Simulation summary

Q: What does r2SCAN meta-GGA give for CuHf₂As₃ (No. 115)?
A: The unit cell volume (Z = 1) is 108.0 Å³ and the volume per atom is 18.00 Å³.

Q: What does r2SCAN+rVV10 give for NaAg4F5 (I4/m)?
A: The unit cell volume (20 atoms) is 267.4 Å³.

Q: What does HSE06 hybrid DFT give for Ta₆MoW₄Cu (No. 44)?
A: The unit cell volume is 396.4 Å³ and the number of atoms in the cell is 24.

Q: What does DFT (PBEsol) give for Ti₈Hg (No. 139)?
A: The unit cell volume (18 atoms) is 304.5 Å³.

Task: estimate the r2SCAN+rVV10 result for K₂SiAs₂ (No. 72).
Answer: unit cell volume (20 atoms) 578.4 Å³

Q: What does r2SCAN+rVV10 give for CsRbCa₂Sb₂ (No. 99)?
A: The unit cell volume is 249.2 Å³, the number of formula units Z is 1 and the volume per atom is 41.53 Å³.

Q: What does SevenNet-l3i5 (machine-learned potential) give for HfTiNbN3 (I4mm)?
A: The unit cell volume (12 atoms) is 130.6 Å³.

Task: estimate the PBE+U result for VMn₂O₆ (No. 64).
Answer: unit cell volume (Z = 4) 370.1 Å³